Simulation summary

compound & symmetry & theory & remark & result \\
\hline
CsRbCd$_2$OSe$_2$ & P-1, #2 & HSE06 & - & volume of the conventional unit cell 406.9 Å³; number of atoms in the cell 14 \\
Cu3Au-type PdCu$_3$ & - & MACE-MPA-0 (a learned potential that was trained on PBE), at its own relaxed structure and not DFT's & - & volume of the conventional unit cell 51.64 Å³; number of atoms in the cell 4 \\
AuSbAs & P3m1 & rMS-RPBEl & - & volume of the conventional unit cell (3 atoms) 65.25 Å³ \\
InAl$_3$Te$_4$ & P6$_3$mc, #186 & LDA & - & volume of the conventional unit cell 495.9 Å³; number of formula units Z 2 \\
RaNpN2 & R-3m & r2SCAN & - & volume of the conventional unit cell (hexagonal axes) 223.7 Å³; number of atoms in the cell 12; volume per atom 18.64 Å³ \\
Nb$_2$Co$_3$Cu & R-3m, #166 & HSEsol & doubtful: the cells may be in different spin or electronic states, so their differences needn't come from the stated change & volume of the conventional unit cell (hexagonal axes, Z = 3) 221.0 Å³; volume per atom 12.28 Å³ \\
AgTl5 & P4/mmm & PBEsol & - & volume of the conventional unit cell (Z = 1) 157.7 Å³ \\
CoPt$_3$ & P4/mmm, #123 & PET-OMat-S (machine-learned potential) & - & volume of the conventional unit cell (4 atoms) 58.12 Å³; volume per atom 14.53 Å³ \\
RbAuCdS$_2$ & Pcca, #54 & PBEsol & - & volume of the conventional unit cell (Z = 4) 534.4 Å³ \\
antiperovskite La$_3$AlC & - & r2SCAN+rVV10 & - & volume of the conventional unit cell 140.6 Å³; number of atoms in the cell 5 \\
Be$_2$SnGeAs$_4$ & I-4, #82 & PBEsol & - & volume of the conventional unit cell 331.7 Å³; number of formula units Z 2 \\
MgHg$_3$Zn$_2$S$_6$ & P3m1, #156 & PBE & - & volume of the conventional unit cell 287.0 Å³; number of formula units Z 1 \\
PbMg$_2$N$_2$ & P-3m1, #164 & r2SCAN & - & volume of the conventional unit cell (Z = 1) 72.49 Å³; volume per atom 14.50 Å³ \\
CaSn$_3$ & Pm-3m, #221 & r2SCAN+rVV10 & - & volume of the conventional unit cell 104.6 Å³; number of formula units Z 1; volume per atom 26.16 Å³ \\
Ta$_2$Pd$_3$Ag & P4mm, #99 & LAK & - & volume of the conventional unit cell (6 atoms) 102.0 Å³ \\
β-Ge$_3$N$_4$ & - & PBEsol & - & volume of the conventional unit cell (Z = 2) 173.0 Å³; volume per atom 12.36 Å³ \\
NbP & I4$_1$md, #109 & RPBE & - & volume of the conventional unit cell (Z = 4) 130.1 Å³ \\
Sm$_2$AuAgSb$_4$ & P-4m2, #115 & PBEsol & not the ground state & volume of the conventional unit cell 193.4 Å³; number of formula units Z 1 \\
TaAl & P4/mmm, #123 & PBE & - & volume of the conventional unit cell 33.63 Å³; number of atoms in the cell 2 \\
Ca$_3$MgSe$_4$ & Pm-3m, #221 & r2SCAN+rVV10 & - & volume of the conventional unit cell 196.4 Å³; number of atoms in the cell 8 \\
TaP & I4$_1$md, #109 & rSCAN & - & volume of the conventional unit cell 125.7 Å³; number of formula units Z 4 \\
LaAgAl$_2$ & Cmcm, #63 & r2SCAN & - & volume of the conventional unit cell 369.4 Å³; number of atoms in the cell 16 \\
Hf3TiAu4 & Fmm2 & HSE06 & - & volume of the conventional unit cell 605.1 Å³; number of formula units Z 4 \\
Na2LiAsSe4 & I-4 & PBEsol & - & volume of the conventional unit cell 399.8 Å³; number of atoms in the cell 16 \\